Calculated properties

As₂CoO₆ in P3̄1m, neutral missing As atom (VAs), As-rich growth conditions by r²SCAN+U -> total moment difference (final − initial) 1 Bohr magnetons
O₉V₂Zn₄ in P2₁, neutral missing Zn atom (Va_{Zn}), 2a site (0.28, 0.7, 0.39), Zn-rich conditions by r2SCAN -> total moment difference (final − initial) 0.0 Bohr magnetons
As₄BeGe₂Zn in I4̄, neutral missing Ge atom (VGe), 2d site (0, 0.5, 0.75), under Ge-rich conditions by r2SCAN (remark: ends as As on Ge's site beside a vacancy of As) -> total moment difference (final − initial) 0.0 Bohr magnetons
Ba₂O₂₂Ti₁₃ in P2₁, neutral missing O atom (VO), 2a site (0.38, 0.16, 0.63), O-rich conditions by r²SCAN+U -> total moment difference (final − initial) 0.0 Bohr magnetons